Simulation summary

LDA gives MgTi2Ga [I-4m2] a cell volume V (8 atoms) of 129.6 Å³.
PBEsol gives HfTa2W3C6 [P4/mmm, no. 123] a volume of the conventional unit cell of 128.7 Å³, a number of atoms in the cell of 12 and a volume per atom of 10.73 Å³.
MACE-MPA-0+D3(BJ) (machine-learned potential) gives HfZrGe2O8 [I-4m2, no. 119] a unit cell volume of 284.8 Å³ and a number of atoms in the cell of 24.
r2SCAN predicts that Rb4HgS3 [Cc, no. 9] has a volume of the conventional unit cell (32 atoms) of 1154 Å³.
PBE gives SnGeO4 [Cmmm, no. 65] a unit-cell volume of 133.2 Å³ and a number of formula units Z of 2.
PW91 gives Ag2InGaTe4 [Ama2, no. 40] a unit cell volume of 1094 Å³ and a number of formula units Z of 4.
r2SCAN gives Sr2YPt4In3 [P-4m2, no. 115] a unit cell volume of 242.0 Å³ and a number of formula units Z of 1.
r2SCAN gives HfTi2C2 [P3m1, no. 156] a conventional cell volume of 133.3 Å³ and a number of formula units Z of 2.
PBEsol gives BaCaZn2Sn2 [P-3m1, no. 164] a unit cell volume of 157.8 Å³ and a number of atoms in the cell of 6.
r2SCAN gives Ti2VN3 [P63/mmc, no. 194] a volume of the unit cell of 110.2 Å³ and a number of formula units Z of 2.
MACE-MPA-0 (machine-learned potential) gives SnPbTi2O6 [P4mm] a unit cell volume (10 atoms) of 145.6 Å³.
r2SCAN predicts that Rb2SbF5 [Cmcm] has a volume of the conventional unit cell of 596.5 Å³ and a number of atoms in the cell of 32.